Compound & Symmetry & Method & Centre wavenumber of the strongest Raman band [cm⁻¹] & Strongest Raman peak area as % of total spectral area & Scattering efficiency per unit path length and solid angle of the strongest Raman peak [×10⁻⁹ per cm per sr] & Raman scattering efficiency integrated over the whole spectrum [×10⁻⁹ per cm per sr] & Orientationally averaged clamped-ion permittivity \\
\hline
Sm$_3$CuSiS$_7$ & P6$_3$, No. 173 & r2SCAN & 399 & 27 & 390 & 1500 & 6.85 \\